DFT results

With PBE, we obtain for orthorhombic intermetallic Ta4CuPt3Al8 [Immm, orthorhombic] a volume of the conventional unit cell of 505.3 Å³ and a number of atoms in the cell of 32.
Calculations on monoclinic In2Sn2S5 (indium tin sulfide) [P21/m, monoclinic] with r2SCAN+rVV10 yield a cell volume V of 422.8 Å³ and a number of atoms in the cell of 18.
Calculations on rhombohedral Sr2La2As3 (strontium lanthanum arsenide) [R-3m, rhombohedral] with r2SCAN+rVV10 yield a unit cell volume (hexagonal axes, 21 atoms) of 741.9 Å³.
Calculations on monoclinic AuCrTe2 (gold chromium telluride) [Cm, monoclinic] with r²SCAN (remark: not the ground state) yield a volume of the conventional unit cell of 208.5 Å³ and a number of formula units Z of 2.
With PBE, we obtain for rhombohedral Ni3PSn2Cl [R3m, rhombohedral] a cell volume (hexagonal axes) of 356.3 Å³ and a number of formula units Z of 3.
With PBEsol, we obtain for tetragonal LaRh2PdB (lanthanum rhodium palladium boride) [P4/mmm, tetragonal] a unit cell volume (5 atoms) of 76.85 Å³.
Calculations on orthorhombic Sn4PbS2Se3 [Imm2, orthorhombic] with r²SCAN yield a conventional cell volume (20 atoms) of 541.4 Å³.
Calculations on monoclinic Cu2Ga2TeSe3 [C2, monoclinic] with r²SCAN yield a unit cell volume (16 atoms) of 370.1 Å³.
With HSE06, we obtain for monoclinic Co2Hf3Si4 (cobalt hafnium silicide) [C2/m, monoclinic] a cell volume (18 atoms) of 266.0 Å³.
Calculations on C10H8F5O4Re [P-1] with r2SCAN+rVV10 yield a unit cell volume of 557.8 Å³ and a number of formula units Z of 2.
With PET-OMat-S (machine-learned potential), we obtain for tetragonal intermetallic Hf4Ta3MoNb4 [I4mm, tetragonal] a unit cell volume (24 atoms) of 465.8 Å³.
With PBE, we obtain for hexagonal Ge5C [P-62m, hexagonal] a volume of the conventional unit cell of 231.0 Å³ and a number of formula units Z of 2.